{"compound": "NbTi₂MnO₈", "space_group": "Cmmm, orthorhombic", "method": "r2SCAN+U", "remark": "has imaginary modes; without LO-TO splitting", "ω_max(Γ) [1/cm]": 808}
{"compound": "Fe₂Mn", "space_group": "Cmcm, orthorhombic", "system": "(100)-plane biaxial strain: +2.4%, cell clamped out of plane", "method": "PBEsol", "remark": "without LO-TO splitting", "ω_max(Γ) [1/cm]": 289}
{"compound": "D022 Pd₃V", "space_group": "I4/mmm, tetragonal", "system": "(001) biaxial strain, ε = -1%", "method": "MEAM (force field)", "remark": "without LO-TO splitting", "ω_max(Γ) [1/cm]": 268}
{"compound": "MoNb₅", "space_group": "Cmmm, orthorhombic", "method": "PBEsol", "remark": "without LO-TO splitting", "ω_max(Γ) [1/cm]": 236}
{"compound": "ordered Ge₀.₅Si₀.₅F₃", "space_group": "Fmmm, orthorhombic", "method": "r2SCAN+rVV10", "remark": "has imaginary modes; without LO-TO splitting", "ω_max(Γ) [1/cm]": 733}
{"compound": "chalcopyrite SnZnP₂", "space_group": "I-42d, tetragonal", "system": "(100) biaxial strain, ε = +2.4%", "method": "PBEsol", "remark": "without LO-TO splitting", "ω_max(Γ) [1/cm]": 338}
{"compound": "AgZr3", "space_group": "I4/mmm", "method": "PET-MAD-S 1.6 (machine-learned potential)", "remark": "without LO-TO splitting", "ω_max(Γ) [1/cm]": 198}
{"compound": "HfAlN", "space_group": "P4/nmm", "method": "BEEF-vdW", "remark": "without LO-TO splitting", "ω_max(Γ) [1/cm]": 511}
{"compound": "Au₂MgF₈", "space_group": "C2/m, monoclinic", "method": "rVV10", "remark": "without LO-TO splitting", "ω_max(Γ) [1/cm]": 574}
{"compound": "BeNa₂B₂O₅", "space_group": "C2/c, monoclinic", "method": "r2SCAN", "remark": "without LO-TO splitting", "ω_max(Γ) [1/cm]": 1383}
{"compound": "PdCrGeO6", "space_group": "P42nm", "method": "r2SCAN", "remark": "without LO-TO splitting", "ω_max(Γ) [1/cm]": 792}
{"compound": "Hg4Zn3Se2Te5", "space_group": "R3m", "system": "+0.8% biaxial strain in the (11-20) plane", "method": "Stillinger-Weber (force field)", "remark": "without LO-TO splitting", "ω_max(Γ) [1/cm]": 291}
{"compound": "SbO₅P", "space_group": "C2/c, monoclinic", "method": "r2SCAN+rVV10", "remark": "without LO-TO splitting", "ω_max(Γ) [1/cm]": 1120}
{"compound": "CsCl-type ZrRh", "method": "HSE06", "remark": "without LO-TO splitting", "ω_max(Γ) [1/cm]": 151}
{"compound": "ordered Mg₀.₅Cd₀.₅Te", "space_group": "Pmn2₁, orthorhombic", "method": "r2SCAN+rVV10", "remark": "without LO-TO splitting", "ω_max(Γ) [1/cm]": 260}
{"compound": "Cu₂Ru", "space_group": "P-3m1, trigonal", "method": "r2SCAN", "remark": "without LO-TO splitting", "ω_max(Γ) [1/cm]": 241}
{"compound": "Sc3Al3C2O5", "space_group": "P63/mmc", "method": "r2SCAN", "remark": "without LO-TO splitting", "ω_max(Γ) [1/cm]": 813}
{"compound": "ordered RbZnP₀.₅As₀.₅", "space_group": "P-6m2, hexagonal", "method": "PET-OMat-S (machine-learned potential)", "remark": "without LO-TO splitting", "ω_max(Γ) [1/cm]": 263}
{"compound": "CsSbCl₆", "space_group": "R-3, rhombohedral", "system": "(0001) biaxial strain, ε = -1.2%", "method": "r2SCAN+D3(BJ)-ATM", "remark": "without LO-TO splitting", "ω_max(Γ) [1/cm]": 328}
{"compound": "La₂SiO₅", "space_group": "C2/c, monoclinic", "method": "r2SCAN", "remark": "without LO-TO splitting", "ω_max(Γ) [1/cm]": 960}
{"compound": "Zr2(AsO4)2(SO4)", "space_group": "Cc", "method": "r2SCAN", "remark": "without LO-TO splitting", "ω_max(Γ) [1/cm]": 1194}
{"compound": "HfV4W", "space_group": "F-43m", "method": "PBEsol", "remark": "without LO-TO splitting", "ω_max(Γ) [1/cm]": 363}
{"compound": "Mo₅Nb₂", "space_group": "C2/m, monoclinic", "method": "MACE-MPA-0 (machine-learned potential)", "remark": "without LO-TO splitting", "ω_max(Γ) [1/cm]": 254}
{"compound": "NaO3", "space_group": "P21", "system": "at 5 GPa", "method": "HSE06", "remark": "without LO-TO splitting", "ω_max(Γ) [1/cm]": 1154}
{"compound": "SiH₃Br", "space_group": "Cmc2₁, orthorhombic", "system": "external pressure of 2 GPa", "method": "MACE-MPA-0+D3(BJ) (machine-learned potential)", "remark": "without LO-TO splitting", "ω_max(Γ) [1/cm]": 2208}